1. GdFeO3-type RuSrO3: DFT-r2SCAN unit-cell volume 250.4 Å³, number of formula units Z 4, volume per atom 12.52 Å³
2. GaMg (P-1): PET-OMat-S (machine-learned potential) unit-cell volume (Z = 8) 315.3 Å³, volume per atom 19.70 Å³
3. Al7NiRh2Cu4 (C2/m): PET-OMat-S (machine-learned potential) unit-cell volume (28 atoms) 368.3 Å³
4. TaHf2ScO8 (I-4): DFT-PBEsol unit-cell volume 257.8 Å³, number of atoms in the cell 24
5. SnMgPb3Te5 (R3m): DFT-PBEsol unit-cell volume (hexagonal axes, Z = 3) 943.2 Å³
6. Fe13Ge3 (Pm-3m): DFT-r2SCAN unit-cell volume 192.6 Å³, number of atoms in the cell 16
7. MgCo4P8O28 (P1): r2SCAN+U unit-cell volume 466.2 Å³, number of formula units Z 1
8. NbWC2 (P31m): DFT-HSE06 unit-cell volume 137.5 Å³, number of atoms in the cell 12
9. ScAg2Ge (P4/mmm): rVV10 unit-cell volume 75.91 Å³, number of atoms in the cell 4
10. Zn2Rh3Zr (P-3m1): DFT-r2SCAN unit-cell volume 87.72 Å³, number of formula units Z 1
11. Sn3Zr3N8 (P-6): DFT-PBE unit-cell volume (14 atoms) 243.5 Å³
12. Ag2In (I41/amd): DFT-PBEsol unit-cell volume (24 atoms) 438.8 Å³
13. B1 GaN: MACE-MPA-0 (machine-learned potential) unit-cell volume (Z = 4) 77.55 Å³, volume per atom 9.694 Å³
14. C10H4F2O2Se (Pnma): HSE06+D3 unit-cell volume (76 atoms) 898.4 Å³
15. Ag4PtPdY6 (I4/mmm): DFT-r2SCAN unit-cell volume 549.9 Å³, number of formula units Z 2, volume per atom 22.91 Å³
16. high-temperature clinoenstatite (MgSiO3) (C2/c): DFT (LDA) unit-cell volume (40 atoms) 419.0 Å³, volume per atom 10.48 Å³